Calculated properties

At the a photodiode's simulation (drift-diffusion, with HSE06's gap and AMSET on r²SCAN's bands) level, YAP (yttrium orthoaluminate) shows a bandwidth-efficiency product (BEP) of 0.00 GHz and a QE at 193 nm of 0.00 %.